Calculated properties

Formula	Symmetry	Functional	Result
Br6 Ca1 Na2 Pb1	R3, No. 146	r²SCAN+rVV10	n(Pb 6s) per atom summed over filled states 2.0; occupied Pb 6s band centre relative to the VBM -6.17 eV; n(Pb 6p) per atom summed over filled states 1.3; n(Br 4p) per atom summed over filled states 5.6; occupied Br 4p band centre relative to the VBM -1.37 eV
Ni4 Ti2 Zn3	C2/m, No. 12	DFT (r2SCAN)	n(Ti 3d) per atom summed over filled states 3.1; centroid of the occupied Ti 3d PDOS (E$_F$ = 0) -2.54 eV; n(Ni 3d) per atom summed over filled states 8.9; centroid of the occupied Ni 3d PDOS (E$_F$ = 0) -2.44 eV; n(Zn 3d) per atom summed over filled states 9.9; centroid of the occupied Zn 3d PDOS (E$_F$ = 0) -7.78 eV
nickel tantalate	Pbcn, No. 60	r²SCAN+U	n(Ni 3d) per atom summed over filled states 8.2; occupied Ni 3d band centre relative to the VBM -2.21 eV; n(Ta 5d) per atom summed over filled states 2.3; occupied Ta 5d band centre relative to the VBM -4.01 eV; n(O 2p) per atom summed over filled states 4.9; occupied O 2p band centre relative to the VBM -2.85 eV
Ru5 Sb1 Si2 Zr2	P4/mbm, No. 127	DFT (r2SCAN)	n(Sb 5s) per atom summed over filled states 1.4; centroid of the occupied Sb 5s PDOS (E$_F$ = 0) -10.95 eV; n(Sb 5p) per atom summed over filled states 3.2; centroid of the occupied Sb 5p PDOS (E$_F$ = 0) -4.82 eV
Cl6 Ga1 Li1 Pb2	R3, No. 146	r²SCAN+rVV10	n(Cl 3p) per atom summed over filled states 5.5; occupied Cl 3p band centre relative to the VBM -2.64 eV
Cu2 La3 O8 Y1	P4mm, No. 99	r²SCAN+U	n(Cu 3d) per atom summed over filled states 9.2; occupied Cu 3d band centre relative to the VBM -3.87 eV; n(O 2p) per atom summed over filled states 4.9; occupied O 2p band centre relative to the VBM -1.75 eV
Ba1 F7 Mn1 V1	C2/c, No. 15	r²SCAN+U	n(F 2p) per atom summed over filled states 5.7; occupied F 2p band centre relative to the VBM -4.48 eV
Au1 In1 Pd2	Pmma, No. 51	DFT (r2SCAN)	n(In 5p) per atom summed over filled states 2.1; centroid of the occupied In 5p PDOS (E$_F$ = 0) -4.07 eV
In1 O1 Y3	Ama2, No. 40	r²SCAN+rVV10	n(O 2p) per atom summed over filled states 4.8; centroid of the occupied O 2p PDOS (E$_F$ = 0) -5.76 eV
Ni1 Sb2 Ti6	P$\bar{6}$2m, No. 189	DFT (r2SCAN)	n(Ti 3d) per atom summed over filled states 3.0; centroid of the occupied Ti 3d PDOS (E$_F$ = 0) -1.52 eV; n(Ni 3d) per atom summed over filled states 8.7; centroid of the occupied Ni 3d PDOS (E$_F$ = 0) -2.85 eV; n(Sb 5s) per atom summed over filled states 1.5; centroid of the occupied Sb 5s PDOS (E$_F$ = 0) -10.51 eV
tin niobate	C2/c, No. 15	DFT (r2SCAN)	n(O 2p) per atom summed over filled states 4.9; occupied O 2p band centre relative to the VBM -3.72 eV
CuAgAuAl	F-43m	DFT (r2SCAN)	n(Cu 3d) per atom summed over filled states 9.8; centroid of the occupied Cu 3d PDOS (E$_F$ = 0) -2.80 eV; n(Ag 4d) per atom summed over filled states 9.8; centroid of the occupied Ag 4d PDOS (E$_F$ = 0) -5.72 eV; n(Au 5d) per atom summed over filled states 9.6; centroid of the occupied Au 5d PDOS (E$_F$ = 0) -5.56 eV
Fe1 H6 Na1 Sr1	F$\bar{4}$3m, No. 216	DFT (r2SCAN)	n(Fe 3d) per atom summed over filled states 6.9; occupied Fe 3d band centre relative to the VBM -1.45 eV; n(H 1s) per atom summed over filled states 1.4; occupied H 1s band centre relative to the VBM -3.11 eV
Bi1 Ca2 Lu1 O6	P2$_1$/c, No. 14	DFT (r2SCAN)	n(Lu 5d) per atom summed over filled states 1.3; occupied Lu 5d band centre relative to the VBM -2.28 eV; n(Lu 4f) per atom summed over filled states 14; occupied Lu 4f band centre relative to the VBM -1.32 eV; n(Bi 6s) per atom summed over filled states 1.0; occupied Bi 6s band centre relative to the VBM -8.33 eV
YAg2InO4	P-3m1	DFT (r2SCAN)	n(Ag 4d) per atom summed over filled states 9.7; occupied Ag 4d band centre relative to the VBM -2.61 eV; n(Y 4d) per atom summed over filled states 1.2; occupied Y 4d band centre relative to the VBM -3.05 eV; n(In 5s) per atom summed over filled states 0.6; occupied In 5s band centre relative to the VBM -5.33 eV
Ag2 Br7 Rb1 Zn2	R32, No. 155	r²SCAN+rVV10	n(Rb 4p) per atom summed over filled states 6.0; occupied Rb 4p band centre relative to the VBM -9.72 eV; n(Ag 4d) per atom summed over filled states 9.9; occupied Ag 4d band centre relative to the VBM -1.90 eV; n(Zn 3d) per atom summed over filled states 10; occupied Zn 3d band centre relative to the VBM -5.81 eV